Simulation summary

1. Ac2O2Te in I4/mmm, temperature: 300, carriers: holes, doping: 19: r2SCAN hole mobility μ_h at 300 K along the second-highest-mobility axis (AMSET) 27 cm2/V·s, relative contribution of polar optical phonons to hole scattering in the pure crystal at 300 K 95 %, hole mobility at p = 10¹⁹ cm⁻³ and 300 K (AMSET) 32 cm2/V·s, AMSET-predicted p-type electrical conductivity at a carrier density of 10¹⁹ cm⁻³ and T = 300 K 51 S/cm, peak p-type ZT at 300 K with an assumed lattice thermal conductivity 0.19, DP constant for holes 4.9 eV